First-principles data

* Ba2Pd6Sb [C2/m]: r2SCAN meta-GGA mean atoms-in-molecules (AIM) charge on Ba 1.23 e, mean atoms-in-molecules (AIM) charge on Pd -0.43 e, mean atoms-in-molecules (AIM) charge on Sb 0.13 e
* 21R-Ba7Ca2Mn5O20: r²SCAN+U mean atoms-in-molecules (AIM) charge on Ba 1.60 e, mean atoms-in-molecules (AIM) charge on Ca 1.55 e, mean atoms-in-molecules (AIM) charge on Mn 1.95 e, mean atoms-in-molecules (AIM) charge on O -1.20 e
* rock-salt cerium antimonide: r²SCAN+rVV10 mean atoms-in-molecules (AIM) charge on Ce 1.57 e, mean atoms-in-molecules (AIM) charge on Sb -1.57 e
* ordered Ga0.7Al0.3 [P-1]: r2SCAN meta-GGA mean atoms-in-molecules (AIM) charge on Ga -0.35 e, mean atoms-in-molecules (AIM) charge on Al 0.81 e
* MgNb2Ir3 [P4/mmm]: r2SCAN meta-GGA mean atoms-in-molecules (AIM) charge on Mg 1.61 e, mean atoms-in-molecules (AIM) charge on Nb 1.36 e, mean atoms-in-molecules (AIM) charge on Ir -1.45 e
* Zr3Ni2Rh2As4 [Pm]: r2SCAN meta-GGA mean atoms-in-molecules (AIM) charge on Zr 1.65 e, mean atoms-in-molecules (AIM) charge on Ni -0.22 e, mean atoms-in-molecules (AIM) charge on Rh -0.63 e, mean atoms-in-molecules (AIM) charge on As -0.81 e
* BaSrZn2In2 [P-3m1]: r2SCAN meta-GGA mean atoms-in-molecules (AIM) charge on Ba 1.24 e, mean atoms-in-molecules (AIM) charge on Sr 1.30 e, mean atoms-in-molecules (AIM) charge on Zn -0.53 e, mean atoms-in-molecules (AIM) charge on In -0.74 e
* C7H11MnN5O7 [P-1]: r²SCAN+rVV10 mean atoms-in-molecules (AIM) charge on Mn 1.59 e, mean atoms-in-molecules (AIM) charge on C 1.20 e, mean atoms-in-molecules (AIM) charge on O -1.28 e, mean atoms-in-molecules (AIM) charge on N -1.32 e, mean atoms-in-molecules (AIM) charge on H 0.50 e
* Ca5GaAl4Si5 [P-6m2]: r2SCAN meta-GGA mean atoms-in-molecules (AIM) charge on Ca 1.36 e, mean atoms-in-molecules (AIM) charge on Ga -0.46 e, mean atoms-in-molecules (AIM) charge on Al 1.20 e, mean atoms-in-molecules (AIM) charge on Si -2.23 e
* LiTlBaBr4 [P21/m]: r²SCAN+rVV10 mean atoms-in-molecules (AIM) charge on Li 0.88 e, mean atoms-in-molecules (AIM) charge on Tl 0.72 e, mean atoms-in-molecules (AIM) charge on Ba 1.56 e, mean atoms-in-molecules (AIM) charge on Br -0.79 e
* Cr2CoIr [Pmm2]: r2SCAN meta-GGA mean atoms-in-molecules (AIM) charge on Cr 0.75 e, mean atoms-in-molecules (AIM) charge on Co -0.30 e, mean atoms-in-molecules (AIM) charge on Ir -1.20 e
* La2ScPt4Zn3 [P-4m2]: r2SCAN meta-GGA mean atoms-in-molecules (AIM) charge on La 1.63 e, mean atoms-in-molecules (AIM) charge on Sc 1.58 e, mean atoms-in-molecules (AIM) charge on Pt -1.33 e, mean atoms-in-molecules (AIM) charge on Zn 0.16 e